With r2SCAN meta-GGA, we obtain for BaBe(PO₄)F (Cc, No. 9) (at 600 kelvin) a frequency below which heat is carried (50%) of 67 cm-1 and a frequency below which heat is carried (90%) of 550 cm-1.